{"compound": "Al₈Fe₇", "space_group": "C2/m", "method": "r2SCAN meta-GGA", "unit cell volume [Å³]": 385.5, "number of formula units Z": 2, "volume per atom [Å³]": 12.85}
{"compound": "SiC", "space_group": "R3̄m", "method": "r2SCAN meta-GGA", "unit cell volume (hexagonal axes) [Å³]": 131.3, "number of formula units Z": 6, "volume per atom [Å³]": 10.94}
{"compound": "ZrNiZnO₅", "space_group": "P1̄", "method": "r2SCAN+U", "unit cell volume (32 atoms) [Å³]": 329.9}
{"compound": "Cu₂Co", "space_group": "P3̄m1", "method": "EAM (force field)", "unit cell volume [Å³]": 34.79, "number of atoms in the cell": 3, "volume per atom [Å³]": 11.60}